DFT results

Hf4CdGaN2 in P-6m2; optB88-vdW; unit cell volume: 129.1 Å³; number of atoms in the cell: 8
CaMg<sub>2</sub>P<sub>2</sub>O<sub>8</sub> in P-3; DFT (r2SCAN); unit cell volume: 174.1 Å³; number of formula units Z: 1; volume per atom: 13.39 Å³
CoPtCu<sub>5</sub> in R3m; SevenNet-l3i5 (machine-learned potential); conventional cell volume (hexagonal axes): 264.5 Å³; number of formula units Z: 3
Zr2Nb2Cr6CoNi in P2/m; HSEsol; volume of the unit cell: 161.5 Å³; number of atoms in the cell: 12; volume per atom: 13.46 Å³